Computed values

compound & space group & functional & result \\
\hline
orthorhombic Na$_{2}$Si$_{2}$O$_{5}$ & #37 & r²SCAN & cell volume V (Z = 4) 492.5 Å³; volume per atom 13.68 Å³ \\
tetragonal Pd$_{2}$InTi & #123 & LDA & cell volume V (4 atoms) 63.46 Å³; volume per atom 15.87 Å³ \\
orthorhombic RhAsSe & #31 & r²SCAN & cell volume V 109.7 Å³; number of atoms in the cell 6 \\
monoclinic Ba$_{2}$PmBiO$_{6}$ & #12 & r²SCAN & cell volume V 330.8 Å³; number of atoms in the cell 20; volume per atom 16.54 Å³ \\
triclinic Cu$_{2}$GaAlSe$_{2}$S$_{2}$ & #1 & HSE06 & cell volume V 162.9 Å³; number of formula units Z 1 \\
triclinic Ca$_{7}$Sc$_{16}$RhSe$_{32}$ & #2 & HSEsol & cell volume V 1359 Å³; number of atoms in the cell 56 \\
rhombohedral TlGaSeTe & #160 & PBE+D3(BJ) & cell volume V (hexagonal axes) 354.5 Å³; number of formula units Z 3; volume per atom 29.54 Å³ \\
ErNi5B2 & Immm & r²SCAN & cell volume V (16 atoms) 173.6 Å³; volume per atom 10.85 Å³ \\
BiTeF & P3m1 & rVV10 & cell volume V (3 atoms) 77.31 Å³ \\
rhombohedral Ta$_{4}$TiC$_{5}$ & #166 & PBEsol & cell volume V (hexagonal axes, 30 atoms) 322.5 Å³ \\
monoclinic BPO$_{4}$ & #13 & r²SCAN & cell volume V 351.4 Å³; number of formula units Z 6 \\
trigonal NaLuTe$_{2}$ & #164 & r²SCAN & cell volume V 123.4 Å³; number of formula units Z 1 \\
MgNiSb & Pnma & r²SCAN & cell volume V (Z = 4) 218.0 Å³; volume per atom 18.17 Å³ \\
tetragonal AuCsBr3 perovskite & - & MS2 & cell volume V (Z = 4) 692.0 Å³ \\
1T-NbS2 & P-3m1 & r2SCAN+rVV10 & cell volume V 58.35 Å³; number of formula units Z 1; volume per atom 19.45 Å³ \\
monoclinic Pb$_{9}$Te$_{2}$Se & #12 & BEEF-vdW & cell volume V (Z = 2) 834.9 Å³ \\